Calculated properties

r2SCAN50 predicts that CsAg₃Se₂ (P3̄m1, no. 164) has a calculated band gap of 5.2 eV.
HSE06 predicts that LaPuBr₆ (R3̄, no. 148) has a calculated band gap of 3.3 eV.
r2SCAN+rVV10 gives Ba(OH)Cl·4H₂O (P1̄, no. 2) a calculated band gap of 5.2 eV.
r2SCAN gives GeSi₂N₄ (Cc, no. 9) a calculated band gap of 4.3 eV.
HISS gives the (100) surface of Ca2SnTe3 (Immm) (8.9 Å film) a calculated band gap of 1.3 eV.
HSE06 predicts that ReSbO₆ (P2₁/m, no. 11) has a calculated band gap of 3.0 eV.
HSE06 gives BaBeAsH (P4/nmm, no. 129) a calculated band gap of 1.5 eV.
TASK gives HgNO₂ (P2₁/c, no. 14) (under 6 GPa pressure) a calculated band gap of 2.1 eV.
HSE06 predicts that C₂₈H₂₂Cl₂CuN₆O₂S₂ (P1̄, no. 2) has a calculated band gap of 3.3 eV.
HSE06 predicts that CsRbSn2Sb2 (P3m1) has a calculated band gap of 0.6 eV.
HISS predicts that ferberite (FeWO₄) (P2/c, no. 13) (r2SCAN+U relaxed structure) has a calculated band gap of 3.3 eV.
r2SCAN predicts that CdZnInAlAs2S2 (P21) has a calculated band gap of 1.6 eV.
LDA predicts that La2YAlO6 (R-3) has a calculated band gap of 4.3 eV.
BEEF-vdW predicts that ScSbTe₃ (Pnma, no. 62) has a calculated band gap of 0.7 eV.
r2SCAN+rVV10 predicts that LiBaPaSe₃ (P2₁/m, no. 11) has a calculated band gap of 0.0 eV.
Experimentally, unstrained In2Te3 (sphalerite, high-temperature, F-43m) has a band gap of 1.0 eV (298 K, approximate). HSE06+D3(BJ) predicts that Bi2Te3-type In₂Te₃ (shear strain of +4.5% between the [11̄00] and [112̄0] directions) has a calculated band gap of 0.0 eV.